Simulation summary

We ran HSE06 with spin-orbit coupling on AgCdGaTe₃ (silver cadmium gallium telluride) in #8 and found that its αR (VBM, HSE06) is 0.29 eV Å, its overall weight of one spin axis in the CB-edge spin texture with the HSE06 hybrid functional is 58 %, its direct–fundamental bandgap difference ΔEg in HSE06 with SOC is 0.00 eV, its overall uniaxial spin fraction at the valence band maximum in HSE06 is 66 % and its valley splitting energy at the top of the valence band with the HSE06 hybrid functional is 0.000 meV.

When SrTe₃ (strontium telluride) in #113 is calculated with HSE06, the calculated min. direct gap is 1.50 eV.

We ran the study of a defect (r2SCAN, against HSE06's band edges, with one trapped carrier's self-interaction removed) on Pb on Bi's site in Bi2ScO4Br in P4/mmm and found that its ΔEf of the defect at midgap under optimal growth conditions for its formation is 0.72 eV.

We ran r2SCAN on L11 PtAg in #166 and found that its lowest zone-center optical phonon frequency (negative if imaginary) is 71.71 cm^-1.